At the rVV10 level, rhenium ditelluride in Pa$\bar{3}$, #205 shows a total spin moment of 0.79 μB per formula unit.
At the DFT-r2SCAN level, SnPd$_5$Se$_2$ in I4/mmm, #139 shows a total spin moment of 0.00 μB per formula unit.